Computed values

r2SCAN predicts that CrIn2Pd9 (P4/mmm, #123) has an electrons per atom (filled shells, In 5p) of 1.9 and a band centre from the Fermi level (filled shells, In 5p) of -3.69 eV. HSE06 with spin–orbit coupling gives electrons in CaGaSn (P63/mmc) a highest power factor over relaxation time (600 K) of 13 ×10¹⁰ W/(m K² s) and a highest power factor over relaxation time (900 K) of 27 ×10¹⁰ W/(m K² s).